Computed values

PbTi₂O₆ (C2/m); r2SCAN meta-GGA; Fröhlich polaron binding energy Ep (hole) 213 meV; electron Fröhlich polaron binding energy 108 meV
Pt4SeS3 (P-4m2); r2SCAN meta-GGA; Fröhlich polaron binding energy Ep (hole) 3 meV; electron Fröhlich polaron binding energy 3 meV
SnSe (P21/m); r2SCAN meta-GGA (remark: The slope is steeper than 3 meV/K, far beyond any that we have tested, so it's doubtful; By 300 K the gap moves by over half of itself, which is too much for a theory of second order); Fröhlich polaron binding energy Ep (hole) 7 meV; electron Fröhlich polaron binding energy 11 meV
Ga₄As₃P (P4̄3m); r2SCAN meta-GGA; Fröhlich polaron binding energy Ep (hole) 6 meV; electron Fröhlich polaron binding energy 3 meV
LiAlMo2O8 (P-1); r2SCAN meta-GGA; Fröhlich polaron binding energy Ep (hole) 611 meV; electron Fröhlich polaron binding energy 521 meV